DFT results

We ran r2SCAN+rVV10 on C5H6AgClN2O4 (P-1) and found that its stiffness coefficient c24 is -0.7 GPa, its stiffness coefficient c25 is -3.0 GPa, its stiffness coefficient c26 is -6.7 GPa, its stiffness coefficient c34 is -0.6 GPa, its stiffness coefficient c35 is -8.0 GPa and its stiffness coefficient c36 is -1.1 GPa.

We ran DFT (r2SCAN) on La2RuPdC (P4/mmm) and found that its stiffness coefficient c11 is 164 GPa, its stiffness coefficient c12 is 59.3 GPa, its stiffness coefficient c13 is 37.5 GPa, its stiffness coefficient c33 is 361 GPa, its stiffness coefficient c44 is 9.6 GPa and its stiffness coefficient c66 is 28.0 GPa.

When ZrTiSn (P-62m) is calculated with DFT (r2SCAN), the stiffness coefficient c11 is 195 GPa, the stiffness coefficient c12 is 76.3 GPa, the stiffness coefficient c13 is 97.5 GPa, the stiffness coefficient c33 is 136 GPa and the stiffness coefficient c44 is 76.4 GPa.

We ran r2SCAN+U on MnSc2SnO6 (R3) and found that its stiffness coefficient c11 is 297 GPa, its stiffness coefficient c12 is 151 GPa, its stiffness coefficient c13 is 113 GPa, its stiffness coefficient c33 is 243 GPa, its stiffness coefficient c44 is 71.4 GPa and its stiffness coefficient c14 is 10.2 GPa.

When (H3O)Ag(HSO4)2 (P21/c) is calculated with r2SCAN+rVV10, the stiffness coefficient c46 is -1.5 GPa.

When FeOSe (P21/c) is calculated with DFT (r2SCAN), the stiffness coefficient c11 is 149 GPa, the stiffness coefficient c12 is 67.2 GPa, the stiffness coefficient c13 is 69.8 GPa, the stiffness coefficient c22 is 182 GPa, the stiffness coefficient c23 is 48.1 GPa and the stiffness coefficient c33 is 158 GPa.

We ran r2SCAN+rVV10 on Cs3BS3 (P21/c) and found that its stiffness coefficient c46 is 2.4 GPa.

When BaYF5 (C2/c) is calculated with DFT (r2SCAN), the stiffness coefficient c46 is 9.2 GPa.

We ran DFT (r2SCAN) on SrCu4As2 (R-3m) (remark: elastically unstable) and found that its stiffness coefficient c11 is 165 GPa, its stiffness coefficient c12 is 68.5 GPa, its stiffness coefficient c13 is 43.2 GPa, its stiffness coefficient c33 is 140 GPa, its stiffness coefficient c44 is 13.0 GPa and its stiffness coefficient c14 is 28.3 GPa.

We ran DFT (r2SCAN) on Pd4Te (Fdd2) and found that its stiffness coefficient c44 is 21.5 GPa, its stiffness coefficient c55 is 21.3 GPa and its stiffness coefficient c66 is 23.7 GPa.

When Mg2Pd8Sb (C2/m) is calculated with DFT (r2SCAN), the stiffness coefficient c44 is 61.5 GPa, the stiffness coefficient c55 is 24.2 GPa, the stiffness coefficient c66 is 54.2 GPa, the stiffness coefficient c15 is -23.0 GPa, the stiffness coefficient c25 is -6.7 GPa and the stiffness coefficient c35 is 17.7 GPa.

We ran r2SCAN+rVV10 on AuZrF6 (P-1) and found that its stiffness coefficient c24 is -3.5 GPa, its stiffness coefficient c25 is 1.0 GPa, its stiffness coefficient c26 is 7.9 GPa, its stiffness coefficient c34 is -3.9 GPa, its stiffness coefficient c35 is 8.0 GPa and its stiffness coefficient c36 is 9.0 GPa.